Calculated properties

HSE06 gives SrGeP2 (I-42d) a cell volume V of 388.4 Å³ and a number of formula units Z of 4.

PBEsol gives TaTiMgNaO6 (No. 146) a unit-cell volume (hexagonal axes, Z = 3) of 328.2 Å³.

AM05 gives AlCuAg2 (No. 119) a unit cell volume of 118.3 Å³, a number of atoms in the cell of 8 and a volume per atom of 14.79 Å³.

SCAN gives GaNb4C2P (No. 187) a unit cell volume of 113.1 Å³ and a number of formula units Z of 1.

PBEsol predicts that K2TeBr4I2 (I4/m) has a conventional cell volume of 641.3 Å³ and a number of formula units Z of 2.

r²SCAN predicts that FeGa3As4 (P-4m2) has a unit cell volume (Z = 1) of 179.4 Å³.

PET-OMat-S (machine-learned potential) predicts that NiFe3Mn (No. 107) has a volume of the conventional unit cell of 113.5 Å³ and a number of formula units Z of 2.

HSE06 gives ZnTl2GeS4 (No. 121) a unit cell volume (16 atoms) of 390.3 Å³.

PET-MAD-S 1.6 (machine-learned potential) predicts that Sn4Au2Ag2La3 (No. 44) has a volume of the unit cell of 554.0 Å³, a number of formula units Z of 2 and a volume per atom of 25.18 Å³.

HSE06 gives Ni3CoFe4 (No. 123) a volume of the conventional unit cell of 93.47 Å³ and a number of atoms in the cell of 8.

PBEsol gives Pt2TeSe6 (No. 162) a cell volume of 192.5 Å³ and a number of atoms in the cell of 9.

PET-OMat-S (machine-learned potential) gives In2AgZr (No. 123) a conventional cell volume (4 atoms) of 84.66 Å³.